Computed values

Bi3SSbTe5 (No. 8), neutral Bi on the Te site (BiTe) (site 2 of 5), 30-atom cell
functional: SCAN+rVV10
remark: doubtful
net μ_spin per cell: 0.470 Bohr magnetons
largest local magnetic moment (spin contribution): 0.033 Bohr magnetons

CaF6Rb2Zn (No. 225), S substitutional on F (SF), 1 in 24
functional: LDA
net μ_spin per cell: 1 Bohr magnetons
largest local magnetic moment (spin contribution): 0.770 Bohr magnetons

AgAlCo2 (No. 187), Pb substitutional on Ag (PbAg), 1 in 9
functional: GGA-PBEsol
remark: doubtful
net μ_spin per cell: 15.26 Bohr magnetons

Bi2Ge3O9 (No. 176), W substitutional on Bi (WBi), 1 in 4
functional: mTASK
net μ_spin per cell: 3 Bohr magnetons
largest local magnetic moment (spin contribution): 2.420 Bohr magnetons

Si5Sn7 (No. 6), Mn substitutional on Si (MnSi) (site 4 of 5), 1 in 10
functional: SCAN+rVV10
remark: doubtful: the moment doesn't fit the electron count, so bands are partly filled on this k-mesh
net μ_spin per cell: 3.816 Bohr magnetons
largest local magnetic moment (spin contribution): 3.957 Bohr magnetons

ordered K0.5Na0.5MgBi (No. 99), neutral Mg vacancy (VMg), 24-atom cell
functional: r²SCAN
remark: doubtful: the moment doesn't fit the electron count, so bands are partly filled on this k-mesh
net μ_spin per cell: 0.667 Bohr magnetons
largest local magnetic moment (spin contribution): 0.151 Bohr magnetons

Ni2Si3V (No. 115), Bi substitutional on Si (Bi_Si) (site 1 of 3), 8.33% Bi
functional: GGA-PBEsol
remark: doubtful
net μ_spin per cell: 1.111 Bohr magnetons
largest local magnetic moment (spin contribution): 0.213 Bohr magnetons

In7P3As4 (R3), Si substituting for P, 1 in 6
functional: vdW-DF-cx
remark: doubtful
net μ_spin per cell: 0.082 Bohr magnetons
largest local magnetic moment (spin contribution): 0.015 Bohr magnetons

Br2CoH4O2 (No. 12), S substitutional on Br (SBr), 1 in 6
functional: TM
net μ_spin per cell: 8 Bohr magnetons
largest local magnetic moment (spin contribution): 2.562 Bohr magnetons

CaPdO3 (P6322), neutral Pd vacancy, 30-atom cell
functional: GGA-PBEsol
remark: doubtful
net μ_spin per cell: 0.420 Bohr magnetons
largest local magnetic moment (spin contribution): 0.050 Bohr magnetons

Cs2GeF2Cl4 (I4/mmm), Al substituting for Ge, 1 in 4
functional: r²SCAN+rVV10
remark: doubtful
net μ_spin per cell: 0.500 Bohr magnetons
largest local magnetic moment (spin contribution): 0.053 Bohr magnetons

InK2NaP2 (No. 15), neutral P interstitial (P_i), 24-atom cell
functional: HSEsol
remark: doubtful
net μ_spin per cell: 1 Bohr magnetons

majindeite (Mg2Mo3O8), Mn substitutional on Mg (MnMg) (4-fold site), 1 in 4
functional: AM05
net μ_spin per cell: 5.001 Bohr magnetons

HInK (No. 166), neutral K vacancy (VK), 24-atom cell
functional: r²SCANh
remark: doubtful
net μ_spin per cell: 0.000 Bohr magnetons
largest local magnetic moment (spin contribution): 0.000 Bohr magnetons

Sb2AsS2 (C2/m), Ru substituting for Sb (3-fold site), 1 in 12
functional: LDA
remark: doubtful
net μ_spin per cell: 0.435 Bohr magnetons
largest local magnetic moment (spin contribution): 0.183 Bohr magnetons

AlCrF6 (No. 163), In substitutional on Al (InAl), 1 in 6
functional: GGA-PBEsol
net μ_spin per cell: 18 Bohr magnetons
largest local magnetic moment (spin contribution): 2.481 Bohr magnetons

β-O5V2 (No. 11), Pb substitutional on vanadium (Pb_V) (4-fold site), 1 in 8
functional: r²SCAN+rVV10
net μ_spin per cell: 1 Bohr magnetons
largest local magnetic moment (spin contribution): 0.680 Bohr magnetons

Mg2ScSbO6 (R3), neutral Sc vacancy, 40-atom cell
functional: LDA
net μ_spin per cell: 2.999 Bohr magnetons
largest local magnetic moment (spin contribution): 0.492 Bohr magnetons

Mg2SiO4 (P-3m1), Au substituting for Si, 1 in 6
functional: LDA+U
net μ_spin per cell: 1 Bohr magnetons
largest local magnetic moment (spin contribution): 0.613 Bohr magnetons

GeCu2O4 (C2/c), Ti substituting for Ge, 1 in 4
functional: r²SCAN+rVV10
net μ_spin per cell: 0.000 Bohr magnetons
largest local magnetic moment (spin contribution): 0.689 Bohr magnetons

Hf2PtS6 (P-3m1), I substituting for S (site 3 of 3), 1 in 24
functional: HSE06+D3(BJ)
remark: doubtful
net μ_spin per cell: 0.500 Bohr magnetons
largest local magnetic moment (spin contribution): 0.045 Bohr magnetons

Ag3RbSe2 (No. 164), Cl substitutional on Se (ClSe), 1 in 12
functional: r²SCAN
net μ_spin per cell: 1 Bohr magnetons
largest local magnetic moment (spin contribution): 0.157 Bohr magnetons

chalcopyrite As2SiZn (No. 122), Co substitutional on Si (CoSi), 1 in 10
functional: r²SCAN
net μ_spin per cell: 1 Bohr magnetons
largest local magnetic moment (spin contribution): 1.496 Bohr magnetons

CuNaS3Zr (No. 63), Mn substitutional on Cu (MnCu), 1 in 6
functional: LDA
remark: doubtful: the moment doesn't fit the electron count, so bands are partly filled on this k-mesh
net μ_spin per cell: 4.138 Bohr magnetons
largest local magnetic moment (spin contribution): 3.933 Bohr magnetons

alpha-As2Te3 (No. 12), vanadium substitutional on As (6-fold site), 1 in 12
functional: r²SCAN+rVV10
net μ_spin per cell: 2 Bohr magnetons
largest local magnetic moment (spin contribution): 2.080 Bohr magnetons

zincblende MgTe, Sn substitutional on Te (SnTe), 1 in 27
functional: B1WC
net μ_spin per cell: 2 Bohr magnetons
largest local magnetic moment (spin contribution): 0.576 Bohr magnetons

O2Zr (No. 29), Cd substitutional on Zr (CdZr), 12.5% Cd
functional: mTASK
net μ_spin per cell: 2 Bohr magnetons
largest local magnetic moment (spin contribution): 0.474 Bohr magnetons

Ta2O5 (Pmmn), Cr substituting for Ta, 6.25% Cr
functional: r²SCAN+rVV10
net μ_spin per cell: 1 Bohr magnetons

S2Sn (No. 141), Ge substitutional on S (GeS), 1 in 16
functional: vdW-DF-cx
remark: doubtful: the moment doesn't fit the electron count, so bands are partly filled on this k-mesh
net μ_spin per cell: 0.644 Bohr magnetons
largest local magnetic moment (spin contribution): 0.262 Bohr magnetons

Cl5Cs2In (No. 107), neutral Cs vacancy (VCs), 32-atom cell
functional: WC
net μ_spin per cell: 0.997 Bohr magnetons
largest local magnetic moment (spin contribution): 0.067 Bohr magnetons

CaGeO3 wollastonite (No. 2), Cd substitutional on Ge (CdGe) (site 2 of 3), 1 in 6
functional: r²SCAN+rVV10
net μ_spin per cell: 2 Bohr magnetons
largest local magnetic moment (spin contribution): 0.829 Bohr magnetons

MgCdIn4O8 (R3m), neutral Mg-on-In antisite (6-fold site), 28-atom cell
functional: GGA-PBEsol
net μ_spin per cell: 1 Bohr magnetons
largest local magnetic moment (spin contribution): 0.166 Bohr magnetons